compound	symmetry	theory	remark	result
Sc2RhB6	Pbam	r2SCAN meta-GGA	-	elastic stiffness constant C44 155 GPa; elastic stiffness constant C55 155 GPa; elastic stiffness constant C66 222 GPa
La5Zr3N8	R-3m	r2SCAN meta-GGA	-	elastic stiffness constant C11 297 GPa; elastic stiffness constant C12 93.6 GPa; elastic stiffness constant C13 112 GPa; elastic stiffness constant C33 321 GPa; elastic stiffness constant C44 101 GPa; elastic stiffness constant C14 -6.8 GPa
C₂₀H₂₄N₆NiO₄	P-1, triclinic	r2SCAN+rVV10	-	elastic stiffness constant C45 0.4 GPa; elastic stiffness constant C46 -2.6 GPa; elastic stiffness constant C56 3.1 GPa
Ti₂SbTe₂	R-3m, rhombohedral	r2SCAN+rVV10	-	elastic stiffness constant C11 97.5 GPa; elastic stiffness constant C12 24.6 GPa; elastic stiffness constant C13 23.2 GPa; elastic stiffness constant C33 51.2 GPa; elastic stiffness constant C44 18.4 GPa; elastic stiffness constant C14 -7.1 GPa
TiVW	P3m1, trigonal	r2SCAN meta-GGA	-	elastic stiffness constant C11 268 GPa; elastic stiffness constant C12 154 GPa; elastic stiffness constant C13 117 GPa; elastic stiffness constant C33 281 GPa; elastic stiffness constant C44 81.6 GPa; elastic stiffness constant C14 -3.6 GPa
LiSr₂ReN₄	P2₁/m, monoclinic	r2SCAN meta-GGA	-	elastic stiffness constant C46 -6.3 GPa
Ba₄FeRuO₈	Cmmm, orthorhombic	r2SCAN+U	-	elastic stiffness constant C44 41.5 GPa; elastic stiffness constant C55 53.4 GPa; elastic stiffness constant C66 42.1 GPa
Ce(OH)2Cl	P21/m	r2SCAN+U	-	elastic stiffness constant C11 77.6 GPa; elastic stiffness constant C12 38.9 GPa; elastic stiffness constant C13 25.0 GPa; elastic stiffness constant C22 129 GPa; elastic stiffness constant C23 46.9 GPa; elastic stiffness constant C33 91.8 GPa
Pb₄Ga₄GeS₁₂	P-42₁c, tetragonal	r2SCAN meta-GGA	-	elastic stiffness constant C11 50.7 GPa; elastic stiffness constant C12 28.9 GPa; elastic stiffness constant C13 15.6 GPa; elastic stiffness constant C33 42.2 GPa; elastic stiffness constant C44 16.5 GPa; elastic stiffness constant C66 25.1 GPa
tetragonal CuRh₂O₄	-	r2SCAN meta-GGA	-	elastic stiffness constant C11 312 GPa; elastic stiffness constant C12 167 GPa; elastic stiffness constant C13 144 GPa; elastic stiffness constant C33 168 GPa; elastic stiffness constant C44 38.3 GPa; elastic stiffness constant C66 55.4 GPa
iron(II) iodide (FeI₂)	C2/m, monoclinic	r2SCAN+U+rVV10	-	elastic stiffness constant C44 6.4 GPa; elastic stiffness constant C55 6.0 GPa; elastic stiffness constant C66 16.8 GPa; elastic stiffness constant C15 1.8 GPa; elastic stiffness constant C25 -1.3 GPa; elastic stiffness constant C35 0.0 GPa
lanthanum disilicate (La₂Si₂O₇)	C2/m, monoclinic	r2SCAN meta-GGA	elastically unstable	elastic stiffness constant C11 267 GPa; elastic stiffness constant C12 84.1 GPa; elastic stiffness constant C13 93.0 GPa; elastic stiffness constant C22 157 GPa; elastic stiffness constant C23 98.4 GPa; elastic stiffness constant C33 145 GPa